Computed values

r²SCAN+D3(BJ) run on Ba₄SiGeO₈ (No. 31) finished: unit cell volume = 454.7 Å³, number of formula units Z = 2
DFT-r2SCAN run on Hf₆Ge (No. 57) finished: unit cell volume (28 atoms) = 605.1 Å³